Computed values

r2SCAN+U predicts that Cu3SnF8 in C222 has a plasma frequency of 0.49 eV, a rms Fermi velocity of 0.66 ×10⁵ m/s, a resistivity times mean free path of 163 ×10⁻¹⁶ Ω m², a lowest plasma frequency of 0.13 eV, a highest plasma frequency of 0.68 eV and a resistivity times mean free path along best axis of 93.9 ×10⁻¹⁶ Ω m².